Calculated properties

When Be2TeS (space group P-4m2) is calculated with PET-OMAD-S+D3(BJ) (machine-learned potential), the unit cell volume is 69.46 Å³, the number of formula units Z is 1 and the volume per atom is 17.36 Å³. We ran r2SCAN+rVV10 on CdHRb2Sb (space group P21/m) and found that its unit cell volume (Z = 2) is 334.1 Å³. We ran MS-PBEl on InLu2Mg2Y (space group P3m1) and found that its unit cell volume is 154.4 Å³ and its number of atoms in the cell is 6. We ran r2SCAN on NpNi5 (space group P6/mmm) and found that its unit cell volume (Z = 1) is 79.62 Å³.